| Formula | Symmetry | Method | Remark | Result |
|---|---|---|---|---|
| Pb2HgSnSe4 | R-3m | GGA-PBEsol | - | conventional cell volume (hexagonal axes, 24 atoms) 633.7 Å³ |
| barium bismuth niobium oxide Ba$_{2}$BiNbO$_{6}$ | No. 148 | r²SCAN | - | conventional cell volume (hexagonal axes) 473.4 Å³; number of formula units Z 3; volume per atom 15.78 Å³ |
| ScHfPd6 | P4/mmm | r²SCAN | - | conventional cell volume 125.8 Å³; number of atoms in the cell 8 |
| Co-Ni-Al compound Co$_{2}$NiAl$_{3}$ | No. 123 | r²SCAN+rVV10 | - | conventional cell volume (6 atoms) 68.12 Å³ |
| BiSbV$_{2}$O$_{8}$ | No. 82 | PET-MAD-S 1.6 (machine-learned potential) | - | conventional cell volume 296.0 Å³; number of atoms in the cell 24 |
| Ti$_{2}$V$_{2}$SiC$_{2}$ | No. 12 | GGA-PBEsol | - | conventional cell volume (14 atoms) 182.3 Å³ |
| Zn$_{5}$S$_{3}$Se$_{2}$ | No. 160 | optB88-vdW | - | conventional cell volume (hexagonal axes, 30 atoms) 654.5 Å³ |
| GdB6 | Pm-3m | revPBE+D3 | - | conventional cell volume 67.41 Å³; number of formula units Z 1; volume per atom 9.630 Å³ |
| cadmium hydroxide | No. 8 | r²SCAN+D4 | - | conventional cell volume 197.2 Å³; number of formula units Z 4; volume per atom 9.860 Å³ |
| rubidium rhodium arsenide RbRh$_{2}$As$_{2}$ | No. 139 | r²SCAN+rVV10 | - | conventional cell volume (10 atoms) 220.9 Å³; volume per atom 22.09 Å³ |
| W6B2Se6S9 | P31m | r²SCAN+rVV10 | - | conventional cell volume (23 atoms) 441.8 Å³; volume per atom 19.21 Å³ |
| Zr$_{6}$O$_{2}$N | No. 162 | r²SCAN | - | conventional cell volume 143.4 Å³; number of formula units Z 1 |
| titanium gallium carbide Ti$_{2}$GaC | No. 166 | r²SCAN | - | conventional cell volume (hexagonal axes, 12 atoms) 163.1 Å³ |
| magnesium mercury telluride Mg$_{3}$HgTe$_{4}$ | No. 215 | r²SCAN | - | conventional cell volume (8 atoms) 273.5 Å³ |
| Mg-Zn compound MgZn$_{5}$ | No. 155 | r²SCAN | - | conventional cell volume (hexagonal axes, 18 atoms) 273.7 Å³ |
| yttrium scandium nitride Y$_{2}$ScN$_{3}$ | No. 164 | GGA-PBEsol | - | conventional cell volume (Z = 1) 79.46 Å³ |
| Ti-Ag-Al compound Ti$_{4}$AgAl$_{5}$ | No. 123 | r²SCAN | - | conventional cell volume 160.9 Å³; number of formula units Z 1 |
| scandium tungsten boride Sc$_{2}$WB$_{6}$ | No. 191 | LDA | - | conventional cell volume 79.96 Å³; number of atoms in the cell 9 |
| CaZn2Sb2 | P-3m1 | PET-OMAD-S (machine-learned potential) | - | conventional cell volume 123.4 Å³; number of atoms in the cell 5; volume per atom 24.68 Å³ |
| Hf-Rh-Zn compound Hf$_{2}$Rh$_{2}$Zn | No. 127 | r²SCAN | - | conventional cell volume 174.2 Å³; number of atoms in the cell 10 |
| calcium copper telluride CaCu$_{2}$Te$_{2}$ | No. 164 | r²SCAN | - | conventional cell volume (Z = 1) 119.0 Å³ |
| vanadium tungsten germanide VWGe$_{4}$ | No. 12 | r²SCAN | - | conventional cell volume (Z = 2) 177.2 Å³ |
| ZrTi2GeO8 | Pmmm | rigid-ion Morse (force field) | - | conventional cell volume 130.1 Å³; number of atoms in the cell 12 |
| palladium rhodium selenide PdRh$_{5}$Se$_{8}$ | No. 216 | r²SCAN | - | conventional cell volume (56 atoms) 1110 Å³ |
| manganese iron silicide Mn$_{2}$FeSi | No. 216 | r²SCAN | - | conventional cell volume 180.6 Å³; number of formula units Z 4 |
| SnGeS$_{2}$ | No. 31 | rev-vdW-DF2 | - | conventional cell volume 181.4 Å³; number of atoms in the cell 8; volume per atom 22.68 Å³ |
| Ti-Co-Al compound Ti$_{2}$CoAl$_{3}$ | No. 194 | EAM (force field) | doubtful: it relaxed to a cell whose proportions differ from the given one's by over 8% | conventional cell volume 191.5 Å³; number of formula units Z 2 |
| In$_{2}$Ga$_{2}$N$_{3}$As | No. 6 | r²SCAN+SOC | - | conventional cell volume 126.9 Å³; number of formula units Z 1 |
| BST50 | No. 6 | rigid-ion Morse (force field) | doubtful | conventional cell volume (10 atoms) 124.5 Å³ |
| Y$_{5}$Sb$_{4}$S | No. 87 | r²SCAN+rVV10 | - | conventional cell volume 557.0 Å³; number of formula units Z 2 |
| niobium aluminum carbide Nb$_{4}$AlC$_{2}$ | No. 63 | r²SCAN | - | conventional cell volume 393.1 Å³; number of atoms in the cell 28 |
| Na3Ba3As2Bi | P-62m | MACE-MPA-0+D3(BJ) (machine-learned potential) | - | conventional cell volume (Z = 1) 280.0 Å³ |